KC3O4N3 (space group C2/m) by DFT (r2SCAN) -> elastic constant C46 -2.0 GPa
YbCuGa3 (space group C2/m) by DFT (r2SCAN) -> elastic constant C11 133 GPa, elastic constant C12 63.5 GPa, elastic constant C13 59.0 GPa, elastic constant C22 135 GPa, elastic constant C23 35.8 GPa, elastic constant C33 144 GPa
ScTa2S4 (space group Imm2) by DFT (r2SCAN) -> elastic constant C44 62.1 GPa, elastic constant C55 73.4 GPa, elastic constant C66 33.5 GPa
CaBi2ScO6 (space group R3) by DFT (r2SCAN) -> elastic constant C15 -0.6 GPa